First-principles data

r²SCAN gives Ti3NiPt2Ga2Al (space group Amm2) a sizes of spin moments (with spin-orbit coupling, Ti) of 0.41 μB.
r2SCAN+U gives the strontium lanthanum molybdenum oxide SrLaMo$_2$O$_8$ (space group I$\bar{4}$) (remark: without LO-TO splitting) a highest zone-center phonon of 893 cm-1.
r2SCAN+rVV10 gives Cl6 Cs2 Hg2 U1 (space group No. 12) an energy above hull of 137 meV/atom, a cohesive energy of 3.35 eV/atom, a density of 4.94 g/cm³ and a formation energy with spin-orbit coupling of -1.792 eV/atom.
r2SCAN+U predicts that the neutral V$_{P}$ defect in Mn$_2$(PO$_4$)Cl (space group Pna2$_1$) (phosphorus chemical potential at its upper limit) has a formation energy of 10.87 eV.
r²SCAN gives cupric tungstate (space group P$\bar{1}$) (T = 300 K) a frequency below which heat is carried (50%) of 50 cm-1 and a frequency below which heat is carried (90%) of 179 cm-1.
HSE predicts that the (10$\bar{2}$) face of strontium cobalt fluoride Sr$_2$CoF$_6$ (space group P2$_1$/c) (F termination above F and Sr, from the bulk band edges) has a surface ionization energy of 7.05 eV.
r²SCAN predicts that the iridium titanium germanide Ir$_2$TiGe (space group I4/mmm) has an interband ε2 (0.5 eV) of 32, an interband ε2 (0.75 eV) of 31, an interband ε2 (1 eV) of 32, an interband ε2 (1.25 eV) of 29, an interband ε2 (1.5 eV) of 21 and an interband ε2 (2 eV) of 19.
r²SCAN gives the neutral V$_{N}$ defect in Ti$_5$Al$_2$CN$_2$ (space group R3m) (nitrogen chemical potential at its upper limit) a formation energy of 4.40 eV.
GGA-PBEsol gives intermetallic Mn$_5$W (space group C2/m) (remark: doubtful) a lattice constant b of 3.032 Å.
r2SCAN+U gives Cu3Nb2O8 (space group P-1) a volume of 12.5 Å³/atom.
r2SCAN+rVV10 gives Ba2SnGeSe5 (space group Cmc21) an elastic constant (C11) of 77.8 GPa, an elastic constant (C12) of 31.0 GPa, an elastic constant (C13) of 36.9 GPa, an elastic constant (C22) of 46.0 GPa, an elastic constant (C23) of 25.1 GPa and an elastic constant (C33) of 42.9 GPa.
r²SCAN gives the (001) surface of Y6Ir5 (space group Immm) a work function of 2.88 eV.